Simulation summary

We ran DFT (r2SCAN) on Zn$_{13}$Rh (space group C2/m) and found that its resistivity times mean free path along worst axis is 17.9 ×10⁻¹⁶ Ω m².